r²SCAN gives BeCaTe₂ (I4̄2d, #122) a unit cell volume of 462.7 Å³ and a number of formula units Z of 4.
r²SCAN gives Ge2SiO6 (Ibam) a unit cell volume of 541.4 Å³, a number of formula units Z of 4 and a volume per atom of 15.04 Å³.
r²SCAN gives NbSbO4 (Pna21) a unit cell volume of 327.1 Å³, a number of formula units Z of 4 and a volume per atom of 13.63 Å³.
rev-vdW-DF2 predicts that TaTiSn₂O₆ (Pmm2, #25) has a unit cell volume of 129.7 Å³ and a number of formula units Z of 1.
r2SCAN+rVV10 gives Ta₃Te₅ (P2₁/m, #11) a unit cell volume (16 atoms) of 463.5 Å³.
r²SCAN gives BaAgF6 (R-3m) a unit cell volume (hexagonal axes) of 366.7 Å³, a number of formula units Z of 3 and a volume per atom of 15.28 Å³.
GGA-PBEsol gives crednerite (MnCuO₂) (remark: not the ground state) a unit cell volume of 90.53 Å³ and a number of atoms in the cell of 8.
r²SCAN predicts that filled skutterudite SnCo₄Sb₁₂ has a unit cell volume of 763.0 Å³, a number of formula units Z of 2 and a volume per atom of 22.44 Å³.
r2SCAN+rVV10 gives TaCsN₂ (I4̄2d, #122) a unit cell volume of 334.6 Å³, a number of formula units Z of 4 and a volume per atom of 20.91 Å³.
GGA-PBEsol predicts that Ga₃Ta (I4/mmm, #139) has a unit cell volume (Z = 2) of 123.1 Å³.
r²SCAN predicts that Ta₅Sr₃O₁₅ (P4/mbm, #127) has a unit cell volume of 613.2 Å³ and a number of atoms in the cell of 46.
PET-OMat-S (machine-learned potential) predicts that GaAlIn₄Sc₂N₈ (Amm2, #38) (remark: doubtful: the cells may differ in a second way, such as a distortion that only some of them made, so their differences needn't come from the stated change) has a unit cell volume (32 atoms) of 381.4 Å³ and a volume per atom of 11.92 Å³.
PBE+D3 predicts that YAH (AlYO₃) has a unit cell volume of 117.9 Å³ and a number of formula units Z of 2.
r²SCAN gives Zr6FeS2 (P-62m) a unit cell volume of 164.6 Å³ and a number of atoms in the cell of 9.
GGA-PBE predicts that TaNbO5 (P2/m) has a unit cell volume (14 atoms) of 249.2 Å³.
MS1 gives RhPt₅ (P4/mmm, #123) a unit cell volume of 87.52 Å³ and a number of atoms in the cell of 6.